Calculated properties

## pyrochlore Ca2Nb2O7, Cr(Nb), 1 of 8 replaced
r²SCAN results
remark: doubtful
largest local magnetic moment (spin contribution): 1.376 μ_B

## R-3m Bi(0001) on P63/mmc MoS2(0001)
r2SCAN+rVV10 results
shortest interfacial contact distance: 3.35 Å
interface dipole: -0.72 eV

## ZnZr2(001) surface (space group I4/mmm, no. 139)
r²SCAN results
vacuum work function: 4.04 eV

## In2PdSe6Si (space group P-1, no. 2)
r2SCAN+rVV10 results
ρ: 5.54 g/cc
formation energy ΔEcp relative to the most competing phases: 55 meV/atom
cohesive energy: 3.59 eV per atom

## C2Th3Tl (space group P63/mmc, no. 194)
derived from the RPA on the volume (on r2SCAN's orbitals) results
RPA partial density of Th: 8.22 g/cc

## As2Te3(100) on a Bi2In4S9(101) substrate
r2SCAN+rVV10 with HSE06 band edges results
Ev(As2Te3) - Ev(Bi2In4S9): 0.92 eV

## O5SiSrV (space group C2/c, no. 15)
r2SCAN+U shifted to the HSE06 gap results
calculated absorption onset relative to the band gap: 0.24 eV
photon energy hν at the 10 per micron onset of direct absorption: 3.86 eV
direct optical absorption coefficient α at λ = 589 nm: 0.00 per μm
η_max of an ideal 0.5 μm thick solar cell (direct transitions only): 9.2 %

## Ce2(C3H2O6)3·6H2O (space group R32, no. 155)
r2SCAN+rVV10 shifted to the HSE06 gap results
photon energy hν at the 1 per micron onset of direct absorption: 4.49 eV
calculated absorption onset relative to the band gap: 0.49 eV
photon energy hν at the 10 per micron onset of direct absorption: 7.49 eV
direct optical absorption coefficient α at λ = 589 nm: 0.00 per μm
η_max of an ideal 0.5 μm thick solar cell (direct transitions only): 0.0 %

## LiCa7Ge3H3 (space group Pnma), interstitial H, in the growth that favours it most
r2SCAN with HSE06 band edges results
formation energy (EF = Eg/2): 0.52 eV

## K2O6Rb3U (space group C2/m, no. 12)
r2SCAN shifted to the HSE06 gap results
direct optical absorption coefficient α at λ = 589 nm: 0.025 per μm

## Cl6SrTl4 (space group R-3c, no. 167)
r2SCAN+rVV10 results
energy above the convex hull: 55 meV/atom
cohesive energy: 3.38 eV per atom
ρ: 5.48 g/cc
formation energy with SOC: -1.565 eV per atom

## Al5AuFe4 (space group P4/mmm, no. 123)
r²SCAN results
magnetic moment per atom: 0.00 μ_B/atom

## moissanite-6H (CSi), +0.75% [1-100]/[11-20] shear strain
Tersoff (force field) results
strain energy per atom: 0.329 meV/atom
shear stress: 1.357 GPa

## AgPd3 (space group Cmmm, no. 65)
r²SCAN results
product of resistivity and electron mean free path along the least favourable axis: 9.00 ×10⁻¹⁶ Ω m²
transport spin polarisation: -4 %

## BiNaS2 (space group Pm, no. 6)
PBEsol results
mean distance between the bismuth site and the 3 closest atoms: 2.727 Å

## CNTi4 (space group P21/c, no. 14)
r²SCAN results
atomic volume: 12.7 A^3/atom

## In4S4Si (space group Cc, no. 9)
r2SCAN+rVV10 and r2SCAN results
elastic stiffness C44: 8.1 GPa
elastic stiffness C55: 17.0 GPa
elastic stiffness C66: 9.9 GPa
elastic stiffness C15: -0.4 GPa
elastic stiffness C25: 2.6 GPa
elastic stiffness C35: 5.1 GPa

## Ba3O9OsY2 (space group P-3m1, no. 164)
r²SCAN results
remark: has imaginary modes; may be too low, without LO-TO splitting
highest phonon frequency ω_max: 787 cm^-1

## ordered ZrIn0.8Ga0.2 (space group P4/mmm, no. 123)
r²SCAN results
CIELAB lightness L*: 74
a*: 3
CIELAB b* (+ yellow, − blue): 0.00
CIELAB chroma: 3

## tetragonal Ge3Nb5
r²SCAN results
atomic volume: 16.7 A^3/atom

## BaLaAuS3 (space group Cmcm), electrons
r2SCAN + SOC results
maximum PF/τ at room temperature: 7.4 ×10¹⁰ W/(m K² s)
maximum PF/τ at 600 K: 21 ×10¹⁰ W/(m K² s)
maximum PF/τ at 900 K: 33 ×10¹⁰ W/(m K² s)

## IrP2 (space group P21/c)
r²SCAN results
calculated band gap Eg: 0.74 eV
measured: optical gap 1.0 eV (arsenopyrite, powder, 295 K, approximate, diffuse reflectance)

## Ba3MnPuS6 (space group R-3c, no. 167)
r2SCAN+rVV10 results
magnetic moment per atom: 0.82 μ_B/atom

## Cs2SeTeTl (space group P21/m, no. 11)
r2SCAN+rVV10 results
cesium 5p occupation number per atom: 6.0
cesium 5p band centre (filled states only, Fermi level at zero): -8.99 eV
thallium 6s occupation number per atom: 1.6
thallium 6s band centre (filled states only, Fermi level at zero): -5.81 eV
thallium 6p occupation number per atom: 1.6
tellurium 5s occupation number per atom: 1.8